Tl2ScNpSe4 [P2/m]
functional: r2SCAN+rVV10
calculated smallest direct gap: 0.68 eV

lead fluoroberyllate [Pnma, #62]
functional: r2SCAN+rVV10
average Pb Bader charge: 1.66 e
average Be Bader charge: 1.78 e
average F Bader charge: -0.86 e

Ba3AgBiO6 [R-3c]
functional: GW (G0W0 from r2SCAN)
calculated smallest direct gap: 3.35 eV
quasiparticle weight at the valence band maximum: 0.75
spectral weight of the quasiparticle peak at the CBM: 0.80
calculated E_g^SOC: 3.01 eV
calculated direct band gap with SOC: 3.31 eV

O12Ti3Y4 [P-1, #2]
functional: DFT-r2SCAN
average Y Bader charge: 2.25 e
average Ti Bader charge: 2.29 e
average O Bader charge: -1.32 e